Task: estimate the r2SCAN+rVV10 result for CaLaSr2Te4 (space group P2/m, monoclinic).
Answer: nearest-neighbour bond length d(Ca–Te) 3.20 Å, nearest-neighbour bond length d(La–Te) 3.24 Å and nearest-neighbour bond length d(Sr–Te) 3.28 Å

Q: What does r²SCAN give for TaNi3 (space group Pmmn)?
A: The NN Ni–Ni separation is 2.49 Å and the nearest-neighbour bond length d(Ta–Ni) is 2.53 Å.

Q: What does r2SCAN+rVV10 give for BiF8Pd2 (space group C2/m, monoclinic)?
A: The nearest-neighbour bond length d(Pd–F) is 1.96 Å and the nearest-neighbour bond length d(Bi–F) is 2.24 Å.

Q: What does r2SCAN+rVV10 give for I6NbSn (space group C2/m, monoclinic)?
A: The nearest-neighbour bond length d(Nb–I) is 2.80 Å and the nearest-neighbour bond length d(Sn–I) is 3.10 Å.

Q: What does r2SCAN+rVV10 give for C10H13Cl2N3O4 (space group P-1, triclinic)?
A: The nearest-neighbour bond length d(C–Cl) is 1.73 Å.

Task: estimate the r²SCAN result for Au3LaPd (space group P21/m, monoclinic).
Answer: nearest-neighbour bond length d(Pd–Au) 2.68 Å, NN Au–Au separation 2.71 Å and nearest-neighbour bond length d(La–Pd) 3.01 Å

Q: What does r²SCAN give for C2Nb3Sn (space group P63/mmc, hexagonal)?
A: The nearest-neighbour bond length d(Nb–C) is 2.18 Å and the nearest-neighbour bond length d(Nb–Sn) is 3.00 Å.

Task: estimate the r²SCAN result for Ba2O6SrTe (space group C2/m, monoclinic).
Answer: nearest-neighbour bond length d(Te–O) 1.93 Å, nearest-neighbour bond length d(Sr–O) 2.41 Å and nearest-neighbour bond length d(Ba–O) 2.75 Å

Task: estimate the r²SCAN result for LaNi2Y2 (space group C2/c, monoclinic).
Answer: NN Ni–Ni separation 2.53 Å, nearest-neighbour bond length d(Y–Ni) 2.73 Å and nearest-neighbour bond length d(La–Ni) 2.74 Å

Task: estimate the r²SCAN result for B2O6Rb3Sr (space group P-3m1, trigonal).
Answer: nearest-neighbour bond length d(B–O) 1.37 Å, nearest-neighbour bond length d(Sr–O) 2.51 Å and nearest-neighbour bond length d(Rb–O) 2.88 Å

Task: estimate the r²SCAN result for Ca2Mg (space group I4/mmm, tetragonal).
Answer: nearest-neighbour bond length d(Ca–Mg) 3.44 Å

Task: estimate the r2SCAN+rVV10 result for C14H14O7Zn (space group P21).
Answer: nearest-neighbour bond length d(H–O) 0.98 Å, nearest-neighbour bond length d(H–C) 1.08 Å, nearest-neighbour bond length d(C–O) 1.25 Å, NN C–C separation 1.37 Å and nearest-neighbour bond length d(Zn–O) 1.94 Å

Q: What does r²SCAN give for Bi14O36Se5 (space group C2, monoclinic)?
A: The nearest-neighbour bond length d(Se–O) is 1.64 Å and the nearest-neighbour bond length d(Bi–O) is 2.09 Å.

Task: estimate the r2SCAN+rVV10 result for Cu2In2Te3S (space group C2).
Answer: nearest-neighbour bond length d(Cu–S) 2.27 Å, nearest-neighbour bond length d(In–S) 2.54 Å and nearest-neighbour bond length d(Cu–Te) 2.57 Å

Q: What does r²SCAN give for Ba7MoNb4O20 (space group P3m1, trigonal)?
A: The nearest-neighbour bond length d(Mo–O) is 1.77 Å, the nearest-neighbour bond length d(Nb–O) is 1.84 Å and the nearest-neighbour bond length d(Ba–O) is 2.63 Å.

Task: estimate the r²SCAN result for AuCu3-type NpPd3.
Answer: nearest-neighbour bond length d(Np–Pd) 2.92 Å